First-principles data

Q: What does SevenNet-0 (machine-learned potential) give for LiO4Cl (Cmcm)?
A: The unit-cell volume (24 atoms) is 304.6 Å³ and the volume per atom is 12.69 Å³.

Task: estimate the SevenNet-0 (machine-learned potential) result for zinc-blende NbN (F-43m).
Answer: cell volume V (Z = 4) 110.0 Å³ and volume per atom 13.74 Å³

Task: estimate the r²SCAN result for BaCu2Si (Pmmn).
Answer: unit cell volume (8 atoms) 168.9 Å³

Q: What does r2SCAN+rVV10 give for Cu1 Fr1 Gd2 S4 (Cmcm)?
A: The volume of the conventional unit cell (32 atoms) is 795.2 Å³ and the volume per atom is 24.85 Å³.

Q: What does PET-OMat-S (machine-learned potential) give for Cd1 Cu2 Ge1 S1 Se3 (Cm)?
A: The volume of the conventional unit cell (16 atoms) is 366.6 Å³ and the volume per atom is 22.91 Å³.

Q: What does GGA-PBE give for F2 Mn1 (Fd-3m)?
A: The volume of the conventional unit cell is 772.6 Å³ and the number of atoms in the cell is 24.

Task: estimate the r2SCAN+rVV10 result for Pt1 Sn1 Te1 (Pca2_1).
Answer: unit cell volume 276.7 Å³, number of formula units Z 4 and volume per atom 23.06 Å³

Task: estimate the GGA-PBE result for Cr2 Mo1 (Fd-3m).
Answer: cell volume 316.4 Å³, number of formula units Z 8 and volume per atom 13.18 Å³